Calculated properties

| compound | symmetry | system | theory | remark | result |
|---|---|---|---|---|---|
| cubic Mn6FeGaC2 | Fm-3m, #225 | - | MACE-MPA-0 (machine-learned potential) | without LO-TO splitting | maximum zone-center phonon frequency (no LO-TO splitting) 566 1/cm |
| C40 TaSi2 | P6422 | at 600 K | r²SCAN | - | Λ_median of heat-carrying phonons 77 nm; median group velocity v_g of the heat carriers 3.8 km/s; median heat-carrier lifetime 17 ps |
| rhombohedral Cs13Rb | R-3, #148 | - | r²SCAN | - | computed band gap E_g 0.0 eV |
| orthorhombic PbNiPt2O6 | Cmmm, #65 | - | PBEsol+SOC | - | density of states within about 0.2 eV of the Fermi energy 0.511 states/eV per atom |
| monoclinic Ba3ZnMo2O9 | C2, #5 | - | HSE | - | computed band gap E_g 1.3 eV |
| high-temperature clinoenstatite (MgSiO3) | C2/c | Si on Mg's site, site 4e at 0 0.1 0.25 | r2SCAN with HSE06 band edges | further charges may be stable | (+/2+) CTL above the VBM 4.52 eV; (+/2+) CTL below the CBM 2.06 eV; (0/+) CTL above the VBM 4.64 eV; (0/+) CTL below the CBM 1.94 eV |
| monoclinic SrY2F8 | C2/m, #12 | p-type conduction | r2SCAN+SOC | The holes are so heavy that they may hop rather than move in bands, which the calculation assumes | Seebeck coefficient α for a doping density of 1e+18/cm³ at 300 K 744 μV/K; Seebeck coefficient α for a doping density of 1e+19/cm³ at 300 K 546 μV/K; Seebeck coefficient α for a doping density of 1e+20/cm³ at 300 K 350 μV/K; Seebeck coefficient α for a doping density of 1e+21/cm³ at 300 K 167 μV/K |
| Fm-3m Rb2PbCl6(100) on Pca21 ZrO2(100) | - | - | r2SCAN+rVV10 with HSE06 band edges | - | valence-band edge of Rb2PbCl6 above that of ZrO2 -0.12 eV; conduction-band edge of Rb2PbCl6 above that of ZrO2 -3.34 eV |
| rhombohedral MgZr3Rh4 | R-3m, #166 | - | r²SCAN | - | R(450 nm) 44 %; R(550 nm) 38 %; R(633 nm) 40 %; R(650 nm) 42 % |
| tetragonal Hg3Pb4 | I4/mmm, #139 | - | Meep, on r2SCAN | - | extinction ratio of the wire grid at 365 nm 24.3 dB; wire-grid transmission for the passed polarisation at 365 nm 75 % |
| cubic TiRhIrCu | F-43m, #216 | - | r²SCAN | - | D(E_F) 0.83 per eV per atom |
| rhombohedral Co(ClO4)2 | R-3, #148 | - | r2SCAN+rVV10 | - | sliding barrier ΔE_slide 6.25 meV/Å^2; interlayer sliding barrier (at the harder gap if there are two) 6.25 meV/Å^2 |
| rhombohedral Pt6Zn8Al | R-3, #148 | - | r²SCAN | - | CIELAB lightness L* 80; redness (a*) 7; color parameter b* -2; chroma (C*_ab) 7 |
| GdReB4 | Pbam | - | r²SCAN | - | single-crystal elastic constant C11 510 GPa; single-crystal elastic constant C12 95.1 GPa; single-crystal elastic constant C13 104 GPa; single-crystal elastic constant C22 510 GPa; single-crystal elastic constant C23 110 GPa; single-crystal elastic constant C33 469 GPa |
| orthorhombic CsCu2Br3 | Cmcm, #63 | (010) facet, outermost layer half a plane of Cu, subsurface 2 Br | r2SCAN+rVV10 | - | mean in-plane tensile surface stress 0.0 N/m |
| rhombohedral BaMgNi2O6 | R-3, #148 | temperature: 300 | HSE | - | κ_ph at 300 K along the most thermally conductive direction, from the BTE at the HSE06 level 25.02 W/mK; HSE06-BTE average κ_lat at 300 K with no isotope scattering 20.23 W/mK; 4ph share of the total scattering rate of heat-carrying phonons at 300 K (HSE06 phonon BTE) 4.6 %; mean free path above which phonons carry half of the heat at 300 K (Boltzmann transport, HSE06) 30.5 nm; a-axis lattice thermal conductivity at 300 K (BTE, HSE06) 25.02 W/mK; bb component of the lattice thermal conductivity tensor at 300 K (BTE with HSE06 force constants) 25.02 W/mK |
| orthorhombic BaGeSe2 | Pmc21, #26 | at 300 K | r2SCAN+rVV10 | - | lattice thermal conductivity along the a axis 2.4 W/mK; lattice thermal conductivity κ_l in the b direction 1.7 W/mK; κ_lat (c axis) 1.6 W/mK |
| Pr2Ga | Pnma | - | r²SCAN | - | modulus of elasticity in shear 17.5 GPa; Young's modulus E 47 GPa |
| orthorhombic ordered WSi0.75Ge1.25 | Imm2, #44 | at 5 GPa | r²SCAN | - | length of lattice vector a 4.605 Å; cell parameter along the b axis 9.212 Å; c 7.979 Å; density ρ 11.60 g/cc; ⟨d_NN⟩ 2.610 Å; shortest Ge–neighbor distance in the first coordination shell 2.593 Å |
| hexagonal VMoN2 | P63/mmc, #194 | - | r²SCAN | - | CIELAB lightness L* 73; redness (a*) 0.00; color parameter b* 4; chroma (C*_ab) 4 |
| tetragonal RbErTe4 | P4/nbm, #125 | - | r2SCAN+rVV10 shifted to the HSE06 gap | - | ordinary refractive index at 589 nm 4.86; refractive index along the c axis at 589 nm 2.58 |
| triclinic C5H8N12O5 | P-1, #2 | - | r2SCAN+rVV10 | - | ΔE_hull 467 meV/atom; cohesive energy (E_coh) 4.38 eV atom⁻¹; density ρ 1.87 g/cc |
| trigonal BaMg2Sb2 | P-3m1, #164 | vacancy on the antimony sublattice | DD-RSH-CAM | further charges may be stable | (0/+) CTL above the VBM 1.44 eV; (0/+) CTL below the CBM 0.02 eV |
| La2Cu2O5 | Pbam | (010) surface, ending in O over La, from the bulk band edges | r²SCAN | - | E_vac − E_CBM 3.6 eV |
| trigonal Cu2FeScO4 | P-3m1, #164 | - | r2SCAN+U | - | E_form -2.0 eV atom⁻¹ |
| orthorhombic In3La2YGa3 | Amm2, #38 | - | SCAN | doubtful: it includes the strain energy of another functional's geometry | E_form -0.7 eV atom⁻¹ |
| orthorhombic Sr2InGeS5 | Cmc21, #36 | - | r²SCAN | - | E_form -1.4 eV atom⁻¹ |
| tetragonal Ag5InSn | P4/mmm, #123 | - | r²SCAN | - | CIELAB lightness L* 86; redness (a*) 4; color parameter b* 4; chroma (C*_ab) 6 |
| monoclinic CsTeSe3 | P21/c, #14 | - | r2SCAN+rVV10 | - | ratio of bulk modulus to shear modulus 2.07; longitudinal speed of sound 2.49 km/s; transverse sound velocity 1.35 km/s; average sound velocity 1.51 km/s; Debye temperature 139 K; κ_L,min 0.28 W/mK |
| monoclinic MnFe2Se4 | C2/m, #12 | - | HSE | - | computed band gap E_g 0.7 eV |
| monoclinic Ca2SiF8 | C2/m, #12 | - | r²SCAN | - | atomic volume 12 Å^3/atom |
| orthorhombic Hf2ZrTiN4 | Pmmm, #47 | - | HSE | without LO-TO splitting | maximum zone-center phonon frequency (no LO-TO splitting) 582 1/cm |